First-principles data

formula	symmetry	method	result
Te₂Br	I4/mmm	rev-vdW-DF2	unit cell volume 488.6 Å³; number of formula units Z 4
PdSi2	Fm-3m	DFT-PBEsol	unit cell volume 190.4 Å³; number of atoms in the cell 12
NiSi2	Fm-3m	PET-OMAD-S (machine-learned potential)	unit cell volume (Z = 4) 157.0 Å³
zinc-blende BP	F-43m	revPBE	unit cell volume 94.38 Å³; number of formula units Z 4
Nb₅In	P4/mmm	r2SCAN+SOC	unit cell volume 111.5 Å³; number of formula units Z 1
Hf₂TaWSi₂	Pmn2₁	DFT-r2SCAN	unit cell volume 203.1 Å³; number of atoms in the cell 12
BaMg₅Bi₄	P-3m1	r2SCAN+rVV10	unit cell volume 306.5 Å³; number of atoms in the cell 10
CuIBr	P2₁/c	r2SCAN+U+rVV10	unit cell volume (12 atoms) 350.6 Å³
Ba₄Ac₂Al₉	R-3m	DFT-r2SCAN	unit cell volume (hexagonal axes, Z = 3) 1299 Å³; volume per atom 28.86 Å³
NaV₃S₆	P-1	DFT-r2SCAN	unit cell volume (10 atoms) 203.8 Å³
Y₃GaSe₆	Cmc2₁	r2SCAN+rVV10	unit cell volume (40 atoms) 1032 Å³; volume per atom 25.79 Å³
BiAsO4	I41/a	DFT-r2SCAN	unit cell volume 303.8 Å³; number of atoms in the cell 24
1T-TaS2	P-3m1	r2SCAN+rVV10	unit cell volume 58.32 Å³; number of atoms in the cell 3
ordered In₀.₅Ga₀.₅Se	R3m	r2SCAN+rVV10	unit cell volume (hexagonal axes) 323.7 Å³; number of atoms in the cell 12
Ra2AtBrF2	P4mm	r2SCAN+rVV10	unit cell volume 181.0 Å³; number of formula units Z 1; volume per atom 30.16 Å³
Ta₂Cu₂Si₂AsP	P4mm	DFT-HSE06	unit cell volume 116.2 Å³; number of formula units Z 1